Computed values

compound & space group & theory & result \\
\hline
MgGe3Br8 & R-3m & HSE06 & calculated least direct gap 3.35 eV; calculated band gap with spin-orbit coupling 3.21 eV \\
sodium calcium tantalum sulfide NaCaTaS$_{4}$ & #11 & r2SCAN+rVV10 & calculated least direct gap 2.62 eV; calculated band gap with spin-orbit coupling 2.50 eV \\
pyrochlore Ge$_{2}$O$_{7}$Tl$_{2}$ & - & HSE06 & calculated least direct gap 1.41 eV; calculated band gap with spin-orbit coupling 1.34 eV; calculated least direct gap with spin-orbit coupling 1.39 eV \\
CaAg2SiTe4 & I-42m & HSE06 & calculated least direct gap 2.04 eV; calculated band gap with spin-orbit coupling 1.85 eV; calculated least direct gap with spin-orbit coupling 1.85 eV \\